Simulation summary

BEEF-vdW gives FrPtH (space group Cmcm) a min. optical phonon freq. at Γ (imag. as negative) of 21.80 cm-1.

PET-OMat-S (machine-learned potential) gives Ga<sub>2</sub>Al<sub>3</sub>PAs<sub>4</sub> (space group R3m) a min. optical phonon freq. at Γ (imag. as negative) of 48.51 cm-1.

BEEF-vdW predicts that Cs<sub>2</sub>CaH<sub>2</sub>F<sub>2</sub> (space group I4/mmm) has a min. optical phonon freq. at Γ (imag. as negative) of 47.97 cm-1.

r²SCAN gives HfFeGa5 (space group P4/mmm) a min. optical phonon freq. at Γ (imag. as negative) of 99.18 cm-1.

GGA-PBEsol gives Al7P3AsSb3 (space group R3m) a min. optical phonon freq. at Γ (imag. as negative) of 33.74 cm-1, an average lattice thermal conductivity at 300 K of 18.15 W m-1 K-1, a κ<sub>L</sub> (⊥ c, 300 K) of 22.43 W m-1 K-1, a lattice contribution to the c-axis thermal conductivity at 300 K of 9.588 W m-1 K-1 and a directionally averaged lattice thermal conductivity at 300 K without isotope scattering of 18.30 W m-1 K-1.

GGA-PBEsol gives ZnRh<sub>2</sub>NiC (space group P4/mmm) a min. optical phonon freq. at Γ (imag. as negative) of 94.78 cm-1.

r2SCAN+D3(BJ)-ATM predicts that ZnAl<sub>4</sub>As<sub>4</sub>S (space group R3m) has a min. optical phonon freq. at Γ (imag. as negative) of 53.07 cm-1, an average electronic part of the relative permittivity of 7.615 and a zero-frequency electronic refractive index (directional average) of 2.760.

GFN1-xTB (tight binding) gives Ga<sub>2</sub>Al<sub>3</sub>P<sub>3</sub>As<sub>2</sub> (space group R3m) a min. optical phonon freq. at Γ (imag. as negative) of 38.76 cm-1.